Computed values

1. AgPt6Fe (I4/mmm, no. 139): PBEsol ΔE_f -0.06 eV atom⁻¹